Simulation summary

SnHgAg2Te3S (Cm), Te-site F, 2a site at (0.64, 0, 0.19) by HSE06 → E(1+/0) - E_VBM 0.55 eV, E_CBM - E(1+/0) 0.00 eV
chalcopyrite beryllium silicon nitride (I-42d), Si-site P by DD-RSH-CAM → E(1+/0) - E_VBM 5.74 eV, E_CBM - E(1+/0) 0.07 eV
Ga4Sr3O9 (P-1), Sr antisite on the Ga site, 2i site at (0.25, 0.75, 0.44) by HSE06 → E(3+/2+) - E_VBM 0.17 eV, E_CBM - E(3+/2+) 4.52 eV, E(2+/1+) - E_VBM 1.05 eV, E_CBM - E(2+/1+) 3.64 eV, E(1+/0) - E_VBM 1.45 eV, E_CBM - E(1+/0) 3.24 eV
γ-magnesium orthosilicate, H in an interstitial position by DD-RSH-CAM → E(1+/1-) - E_VBM 6.55 eV, E_CBM - E(1+/1-) 2.63 eV
Zn2CaAs2 (P-3m1), Zn antisite on the As site by r2SCAN with HSE06 band edges → E(2-/3-) - E_VBM 1.22 eV, E_CBM - E(2-/3-) 0.07 eV
ScCuBaTe2Se (Cmcm), Se-site N by DD-RSH-CAM → E(0/1-) - E_VBM 0.01 eV, E_CBM - E(0/1-) 1.21 eV
GaAl2As3 (Cc), Al vacancy, site 4a at 0.5 0.08 0.5 by HSE06 (remark: further charges may be stable) → E(1+/1-) - E_VBM 0.70 eV, E_CBM - E(1+/1-) 1.38 eV, E(1-/2-) - E_VBM 0.98 eV, E_CBM - E(1-/2-) 1.10 eV, E(2-/3-) - E_VBM 1.29 eV, E_CBM - E(2-/3-) 0.79 eV
C15H10CdO6 (P2/c), S on O's site, site 4g at 0.15 0.13 0.43 by r2SCAN+rVV10 with HSE06 band edges → E(1+/0) - E_VBM 0.63 eV, E_CBM - E(1+/0) 2.68 eV
Mg4Nb2O9 (P-3c1), interstitial Nb by HSE06 → E(4+/3+) - E_VBM 2.80 eV, E_CBM - E(4+/3+) 2.47 eV, E(3+/2+) - E_VBM 3.23 eV, E_CBM - E(3+/2+) 2.04 eV
HfO2 (hafnia) (Pca21), Hf-site Si complexed with Hf-site La by PBE0 (remark: the host may rearrange around La_Hf–Si_Hf(+1)) → E(1+/0) - E_VBM 0.97 eV
AlSr3P3 (Cmce), missing Sr atom, 8f lattice site located at 0, 0.17, 0.15 by HSE06 → E(1-/2-) - E_VBM 0.60 eV, E_CBM - E(1-/2-) 1.19 eV
ScO2 (scandium dioxide) (C2/m), O-site C, 4i site at (0.4, 0, 0.55) by r2SCAN with HSE06 band edges → E(2+/1+) - E_VBM 0.95 eV, E_CBM - E(2+/1+) 4.36 eV
ZrO2 (P42/nmc), Si on Zr's site by HSE06 → E(4+/3+) - E_VBM 1.30 eV, E_CBM - E(4+/3+) 4.41 eV
magnesium metasilicate ilmenite, O interstitial by r2SCAN with HSE06 band edges (remark: further charges may be stable) → E(1+/0) - E_VBM 1.52 eV, E_CBM - E(1+/0) 6.61 eV, E(0/2-) - E_VBM 4.84 eV, E_CBM - E(0/2-) 3.29 eV
Si2N2O (Cmc21), Al on Si's site next to C on N's site by HSE06 (remark: the host may rearrange around Al_Si–C_N(+2)) → E(2+/0) - E_VBM 0.96 eV, E_CBM - E(2+/0) 5.65 eV
Ag2HgSiS4 (Pmn21), P on Si's site by HSE06 → E(1+/0) - E_VBM 1.64 eV, E_CBM - E(1+/0) 0.02 eV
wolframite-type scandium niobate, Sc antisite on the Nb site by HSE06 (remark: further charges may be stable) → E(3+/2+) - E_VBM 0.59 eV, E_CBM - E(3+/2+) 4.62 eV, E(2+/0) - E_VBM 1.13 eV, E_CBM - E(2+/0) 4.07 eV, E(0/2-) - E_VBM 1.35 eV, E_CBM - E(0/2-) 3.86 eV
cristobalite-like germanium diselenide (I-42d), Se-site F by r2SCAN+rVV10 with HSE06 band edges → E(0/1-) - E_VBM 1.21 eV, E_CBM - E(0/1-) 1.17 eV
Sn3TiO8 (Immm), Ti interstitial by HSE06 → E(4+/3+) - E_VBM 2.29 eV, E_CBM - E(4+/3+) 1.49 eV, E(3+/2+) - E_VBM 3.34 eV, E_CBM - E(3+/2+) 0.44 eV
V2O5 (vanadium(V) oxide) (Pnma), Li in an interstitial position by HSE06 (remark: further charges may be stable) → E(1+/0) - E_VBM 2.98 eV, E_CBM - E(1+/0) 0.58 eV
c-silicon, As–vacancy pair (E center) by r2SCAN → E(1+/0) - E_VBM 0.06 eV, E(0/1-) - E_VBM 0.57 eV
melt-quenched amorphous Sr–Ti–O (20 at.% Sr, 20 at.% Ti and 60 at.% O), missing Sr atom, averaged over sites by r2SCAN (remark: the same calculation in HSE06 failed its lab check; a learned potential made the glass) → E(0/1-) - E_VBM 1.01 eV, E(1-/2-) - E_VBM 0.62 eV, E(0/2-) - E_VBM 0.82 eV
InCd2AgS4 (I-42m), Cd antisite on the In site by r2SCAN+rVV10 with HSE06 band edges → E(0/1-) - E_VBM 0.12 eV, E_CBM - E(0/1-) 1.64 eV
tetragonal silver indium selenide, Ag-site Sr by r2SCAN+rVV10 with HSE06 band edges (remark: further charges may be stable) → E(1+/0) - E_VBM 0.92 eV, E_CBM - E(1+/0) 0.01 eV
Sr3In2P4 (Pnnm), V on In's site by HSE06 → E(1+/0) - E_VBM 0.28 eV, E_CBM - E(1+/0) 1.05 eV, E(0/1-) - E_VBM 1.17 eV, E_CBM - E(0/1-) 0.16 eV
Na2Se3 (sodium triselenide) (Pnma), Se-site F, multiplicity 4, Wyckoff letter c, fractional position 0.25, 0.25, 0.84 by DD-RSH-CAM → E(1+/1-) - E_VBM 0.62 eV, E_CBM - E(1+/1-) 1.17 eV
β-gallium(III) oxide (C2/m), Ga-site Ge complexed with Ga-site Ca by r2SCAN → E(1+/0) - E_VBM -0.09 eV
ScCoSm2O6 (P21/c), Sc-site Mg by r2SCAN with HSE06 band edges (remark: further charges may be stable; 4f levels left out) → E(0/1-) - E_VBM 0.65 eV, E_CBM - E(0/1-) 3.65 eV
MgSr2H6 (P-3m1), missing H atom by DD-RSH-CAM → E(1+/0) - E_VBM 3.08 eV, E_CBM - E(1+/0) 1.48 eV, E(0/1-) - E_VBM 3.64 eV, E_CBM - E(0/1-) 0.92 eV
ordered Cd0.5Zn0.5Se (Cm), H in an interstitial position by r2SCAN+rVV10 with HSE06 band edges → E(1+/1-) - E_VBM 1.40 eV, E_CBM - E(1+/1-) 0.45 eV
ZrBaN2 (P4/nmm), Zr interstitial by DD-RSH-CAM (remark: further charges may be stable) → E(4+/3+) - E_VBM 2.29 eV, E_CBM - E(4+/3+) 0.08 eV, E(3+/2+) - E_VBM 2.32 eV, E_CBM - E(3+/2+) 0.05 eV, E(2+/1+) - E_VBM 2.35 eV, E_CBM - E(2+/1+) 0.02 eV
β-silicon nitride, Si antisite on the N site complexed with Si-site P by HSE06 (remark: P_Si–Si_N(-2) can rearrange into a lower defect; some electrons of P_Si–Si_N(-3) may be the host's own; P_Si–Si_N can rearrange into a lower defect) → E(2-/3-) - E_VBM 5.35 eV, E_CBM - E(2-/3-) 0.43 eV